Simulation summary

ZrScFe7 in Cm by GGA-PBEsol => cell volume V (18 atoms) 232.4 Å³
double perovskite Sr2CoNbO6 in Fm-3m by r²SCAN => cell volume V 467.6 Å³, number of atoms in the cell 40, volume per atom 11.69 Å³
Ni5Pt3 in Immm by r²SCAN => cell volume V (Z = 2) 199.8 Å³, volume per atom 12.49 Å³
CrSO6 in P4/mmm by LAK => cell volume V 87.50 Å³, number of atoms in the cell 8
Ag4Zn2Si2S7O in P1 by GGA-PBEsol => cell volume V (16 atoms) 313.7 Å³
Cd2ZnSeTe2 in I-4m2 by GGA-PBEsol => cell volume V 359.9 Å³, number of formula units Z 2
Al2Ni3As in R-3m by optB88-vdW => cell volume V (hexagonal axes, 18 atoms) 235.4 Å³
MnGe4Te5 in I4 by PET-OMat-S (machine-learned potential) (remark: not the ground state) => cell volume V 545.3 Å³, number of formula units Z 2
Sn2ZrPbO6 in P4mm by MACE-MPA-0 (machine-learned potential) => cell volume V 147.2 Å³, number of formula units Z 1
RbSnInBr4Cl2 in C2 by GGA-PBEsol => cell volume V 655.9 Å³, number of formula units Z 2
CaNiCu4 in P-6m2 by SevenNet-0 (machine-learned potential) => cell volume V 88.65 Å³, number of atoms in the cell 6, volume per atom 14.78 Å³
LiTaO3 in R-3c by GGA-PBE => cell volume V (hexagonal axes) 327.0 Å³, number of atoms in the cell 30
C12H38B4N2O6 in P-1 by r2SCAN+rVV10 => cell volume V (Z = 1) 486.7 Å³
ordered Nb0.25Ta0.75 in P4/mmm by LDA => cell volume V 68.73 Å³, number of atoms in the cell 4
Ag14ZnSi in Amm2 by r²SCAN => cell volume V 542.1 Å³, number of formula units Z 2
AlB2-type tantalum diboride by GGA-PBE => cell volume V (Z = 1) 27.67 Å³